DFT results

Within SevenNet-l3i5 (machine-learned potential), Si$_5$GeN$_8$ (Pm) is found to have a volume of the unit cell of 153.1 Å³ and a number of atoms in the cell of 14. Within DFT (r2SCAN), CoAgSn2 (P-3m1) is found to have a unit cell volume of 78.52 Å³ and a number of formula units Z of 1. Rb2Ca2PAs (P4mm) was studied in hybrid DFT (HSE06), where its unit cell volume equals 205.1 Å³ and its number of atoms in the cell equals 6. In$_4$C$_4$PH$_{12}$ClF$_{12}$ (F$\bar{4}$3m) was studied in DFT (r2SCAN), where its volume of the unit cell equals 1504 Å³ and its number of atoms in the cell equals 136. Within PBEsol+D3, Sb$_2$Te$_3$ (C2/m) is found to have a cell volume V (10 atoms) of 304.2 Å³. Within DFT (LDA), Al$_6$In$_2$Te$_2$Se$_3$S$_3$ (P3m1) is found to have a unit cell volume of 403.2 Å³ and a number of atoms in the cell of 16. Co$_2$NiPt$_3$ (P$\bar{3}$m1) was studied in DFT (r2SCAN), where its unit cell volume equals 160.3 Å³ and its number of atoms in the cell equals 12. Within rVV10, LaCoAuGa2 (P4/nmm) is found to have a unit cell volume (10 atoms) of 197.8 Å³ and a volume per atom of 19.78 Å³.